DFT results

* Ge1 Sn1 [#51]: MACE-MPA-0 (machine-learned potential) volume of the unit cell (4 atoms) 117.4 Å³
* C2 N2 Nb1 Ti3 [#166]: r2SCAN cell volume V (hexagonal axes) 243.3 Å³, number of atoms in the cell 24
* Au1 Cu2 In1 [#164]: PBEsol cell volume (4 atoms) 63.10 Å³
* Y2PI2 [P-3m1]: rev-vdW-DF2 cell volume (5 atoms) 150.4 Å³